Computed values

Formula & Space group & Theory & Calculated density [g/cc] \\
\hline
Cs$_2$MoF$_6$ & I4/mmm & r2SCAN+U & 4.17 \\